We ran r2SCAN on CaMg2As2 (space group P-3m1) and found that its static ε_r is 14.0.

As measured, LuNbO4 (C2/c) at ambient pressure has a static permittivity of 17.4 (ceramic, microwave frequency (GHz)). We ran r2SCAN on tetragonal lutetium niobate (LuNbO₄) (space group I4₁/amd, No. 141) (6 GPa) and found that its static ε_r is 13.7.

We ran r2SCAN on triclinic GaScZnSeS₂Te (space group P1, No. 1) and found that its static ε_r is 10.0.

When tetragonal LiBrF₄ (space group I4̄, No. 82) is calculated with PBEsol, the static ε_r is 4.7.

We ran PBEsol on orthorhombic TlK₂Cl₃ (space group Immm, No. 71) and found that its static ε_r is 9.9.

When KYSTe (space group R3m) is calculated with r2SCAN, the static ε_r is 11.8.

We ran PBEsol on Cs2MgCdBr6 (space group Fm-3m) and found that its static ε_r is 12.6.

In the lab, AlNaSi3O8 (P-1) shows a static permittivity of 6.95 (low albite, 298 K). When albite AlNaSi₃O₈ is calculated with r2SCAN, the static ε_r is 5.7.

We ran PBEsol on tetragonal SnNa₂MgTe₄ (space group I4̄, No. 82) and found that its static ε_r is 10.1.

When monoclinic MoSr₃O₆ (space group P2₁/c, No. 14) is calculated with r2SCAN, the static ε_r is 24.1.

We ran PBEsol on tetragonal IrCaNaH₆ (space group P4/nmm, No. 129) and found that its static ε_r is 8.6.

When cubic HfMg₆O₈ (space group Fm3̄m, No. 225) is calculated with r2SCAN, the static ε_r is 11.6.